Calculated properties

La2Pd2Sn (P4/mbm) by DFT-PBE -> volume of the unit cell 250.8 Å³, number of formula units Z 2
GeO4Sc6Sn (C2/m) by DFT-PBEsol -> volume of the unit cell 333.1 Å³, number of formula units Z 2, volume per atom 13.88 Å³
N4Y5 (P21) by DFT-r2SCAN -> unit cell volume (Z = 8) 1197 Å³, volume per atom 16.62 Å³
Rh2Ti4Zn3 (C2/m) by DFT-r2SCAN -> volume of the conventional unit cell (Z = 2) 270.5 Å³, volume per atom 15.03 Å³
MgGa5 (P-62m) by DFT-r2SCAN -> unit cell volume (Z = 1) 109.1 Å³
Cu5Mg (P6/mmm) by DFT-r2SCAN -> unit-cell volume (6 atoms) 81.40 Å³
AsKSeTh (R3m) by DFT-r2SCAN -> cell volume V (hexagonal axes) 381.2 Å³, number of atoms in the cell 12
SrPbAl2O6 (Fm-3m) by MACE-MPA-0 (machine-learned potential) -> volume of the unit cell 450.1 Å³, number of formula units Z 4
Ag4InSr (F-43m) by DFT-r2SCAN -> unit-cell volume 514.3 Å³, number of atoms in the cell 24, volume per atom 21.43 Å³
Cr2NiO10P2 (P21/c) by PBE+U -> unit-cell volume (30 atoms) 340.8 Å³
Sc3InN4 (P4/mmm) by PET-OMat-S (machine-learned potential) -> cell volume V (8 atoms) 95.42 Å³, volume per atom 11.93 Å³
As7Ga8P (P3m1) by PET-MAD-S 1.6+D3(BJ) (machine-learned potential) -> unit cell volume 354.1 Å³, number of formula units Z 1